HSE06 gives tetragonal Cu3Ga3SiTe8 (space group P-4) a total magnetization of 0.00 μB per formula unit.
r2SCAN+U gives orthorhombic Sr2FeCrO5 (space group Ima2) a total magnetization of 0.00 μB per formula unit.
r2SCAN+rVV10 gives Mg3AsP (space group R-3) a total magnetization of 0.00 μB per formula unit.
rev-vdW-DF2 gives monoclinic VTiNbS6 (space group Cm) (remark: another spin order may be lower) a total magnetization of 1.70 μB per formula unit.
r2SCAN gives trigonal SrBiAsO6 (space group P312) a total magnetization of 0.00 μB per formula unit.
r2SCAN+rVV10 predicts that PtSbI (space group Pmmn) has a total magnetization of 0.00 μB per formula unit.
SCAN predicts that monoclinic Sc2RuFeO6 (space group C2/m) (remark: another spin order may be lower) has a total magnetization of 5.85 μB per formula unit.
r2SCAN gives orthorhombic Sc4Ni2In5 (space group Pbam) a total magnetization of 0.00 μB per formula unit.
LDA predicts that BaYFeNiO5 (space group P4mm) (remark: doubtful; another spin order may be lower) has a total magnetization of 3.19 μB per formula unit.
r2SCAN gives HT-TiPtGe a total magnetization of 0.00 μB per formula unit.
r2SCAN gives triclinic Fe(OH)Cl2·H2O (space group P1) a total magnetization of 0.00 μB per formula unit.
r2SCAN predicts that orthorhombic AlIrO4 (space group Cmmm) has a total magnetization of 0.00 μB per formula unit.
SCAN+rVV10 predicts that Sr2RuInO6 (space group Fm-3m) (remark: not the ground state) has a total magnetization of 3.0 μB per formula unit.
OFR2 predicts that monoclinic NpCuSe2 (space group P2_1/c) has a total magnetization of 4.00 μB per formula unit.
optB86b-vdW gives tetragonal Ge3SiS8 (space group I-4) a total magnetization of 0.00 μB per formula unit.
r2SCAN gives orthorhombic CsBa2CaGe4 (space group Pmmn) a total magnetization of 0.00 μB per formula unit.